We ran r2SCANh on Rb2AlGaSiGe (Cm) and found that its unit cell volume is 720.8 Å³, its number of formula units Z is 4 and its volume per atom is 30.04 Å³.